formula & symmetry & method & calculated band gap E$_g$ [eV] \\
\hline
C4H12Cl3CuN2 & C2/c & HSE06 & 4.71 \\